Calculated properties

## C4H4MnN8O2 in P21/c
r²SCAN + spin-orbit coupling results
magnetic anisotropy constant: 0.020 MJ/m³
magnetic anisotropy energy: 0.025 meV per magnetic atom

## SrMg11Ni in C2/m
r²SCAN results
absorption of a small sphere in water (400 to 700 nm): 12 μm²/μm³
absorption of a small sphere in water (700 to 1350 nm): 3.0 μm²/μm³

## BiPdSbO6 in P312
r²SCAN results
elastic constant (C11): 270 GPa
elastic constant (C12): 135 GPa
elastic constant (C13): 109 GPa
elastic constant (C33): 170 GPa
elastic constant (C44): 73.9 GPa
elastic constant (C15): 17.2 GPa

## MoPt3Zn2 in P4/mmm
r²SCAN results
reflectance (450 nm): 58 %
reflectance (550 nm): 64 %
reflectance (633 nm): 61 %
reflectance (650 nm): 61 %

## AlP/Al0.8125Ga0.1875P on Al0.8125Ga0.1875P(001)
HSE06 + spin-orbit coupling results
electron barrier from the first layer into the second: 0.112 eV
hole barrier from the first layer into the second: -0.109 eV
calculated first layer's gap: 2.242 eV
calculated second layer's gap: 2.245 eV

## Zr5Mo in C2/m, (31-1) surface
r²SCAN results
surface energy: 1.75 J/m²

## Sr3Pd8Zn in R3m
r²SCAN results
states at the Fermi level per eV per atom of its element (Sr 4d): 0.37
states at the Fermi level per eV per atom of its element (Pd 4d): 0.63
states at the Fermi level per eV per atom of its element (Zn 3d): 0.004

## Y3Zn2In9 in Immm
r²SCAN results
formation energy: -0.34 eV per atom

## TaPd5Si in P4/mmm
PET-OMat-S (machine-learned potential) results
elastic constant C44: 73.28 GPa
Poisson's ratio (Hill average): 0.347
longitudinal speed of sound in a polycrystal: 4.774 km/s
transverse speed of sound in a polycrystal: 2.308 km/s
elastic Debye temperature: 309.4 K

## CsKFe2I8 in C2/m
r²SCAN+U+rVV10 shifted to the HSE06 gap results
calculated onset above band gap: 0.13 eV
onset of direct absorption at 10 per μm: 2.53 eV
direct absorption at 589 nm: 0.00 per μm
efficiency of an ideal solar cell 0.5 μm thick by direct absorption: 15.3 %

## MoRh2Al in P4/mmm
r²SCAN results
volume: 13.8 Å³ per atom

## Sc2GeTe4 in C2/m
r²SCAN results
shear modulus: 27 GPa
Young's modulus: 65 GPa

## Fm-3m HfO2(110) on Pbcn Rh2O3(001)
r²SCAN+rVV10 results
work of separation: 2.51 J/m²
shortest distance across: 2.00 Å
interface dipole: -1.61 eV

## CaRuIrC2 in I-4m2
r²SCAN results
mean Bader basin volume (Ca): 13.6 Å³
mean Bader basin volume (Ru): 15.1 Å³
mean Bader basin volume (Ir): 17.2 Å³
mean Bader basin volume (C): 12.6 Å³

## ordered AlTa0.5Nb0.5Se4 in Immm
GGA-PBEsol results
volume: 22.6 Å³ per atom

## InPbIO6 in P312
G0W0+BSE results
binding energy of the lowest direct exciton: 0.566 eV
energy of the lowest bright exciton: 3.988 eV
refractive index at 589 nm with excitons: 2.048